First-principles data

formula; symmetry; functional; melting temperature from a universal interatomic potential [K]; uMLIP-predicted latent heat of melting [kJ/mol]; ΔV/V on melting (uMLIP) [%]
monoclinic Ba2SrUO6; P21/c, No. 14; PET-OMat, by thermodynamic integration; 2117; 215; 19.7
orthorhombic Sc2Hf2ZrPt5; Cmcm, No. 63; PET-MAD, by thermodynamic integration; 1430; 183; 2.7
orthorhombic LaAuAl; Imm2, No. 44; PET-MAD, by thermodynamic integration; 1473; 71.7; 3.3
cubic Hf6Co16Si7; Fm-3m, No. 225; PET-OMat, by thermodynamic integration; 1873; 960; 7.1
trigonal Sc2Pt5In4; P3m1, No. 156; PET-MAD, by thermodynamic integration; 1269; 198; 5.5